[r²SCAN+rVV10] cubic HfCr2 [Fd-3m]: unit-cell volume (Z = 8) = 348.2 Å³
[PET-MAD-S 1.6 (machine-learned potential)] V2F [Fmmm]: unit-cell volume (Z = 4) = 144.9 Å³
[r²SCAN+D4] triclinic Ni3CrMoO8(SO4) [P-1]: unit-cell volume = 409.0 Å³, number of formula units Z = 2
[DFT-r2SCAN] In2Nb2O7 [P1]: unit-cell volume (Z = 1) = 168.2 Å³
[DFT-HSE06] trigonal Rb2HfF6 (rubidium hexafluorohafnate) [P-3m1]: unit-cell volume (9 atoms) = 163.0 Å³
[DFT-PBEsol] MgY2Se4 [I-4]: unit-cell volume (14 atoms) = 447.5 Å³, volume per atom = 31.96 Å³
[DFT-r2SCAN] rhombohedral Ru3Pb2Se2 [R-3m]: unit-cell volume (hexagonal axes, Z = 3) = 414.8 Å³, volume per atom = 19.75 Å³
[DFT-HSE06] tetragonal Ni2AgGe [P4/mmm] (remark: doubtful: it relaxed to a cell whose proportions differ from the given one's by over 8%): unit-cell volume (Z = 1) = 52.06 Å³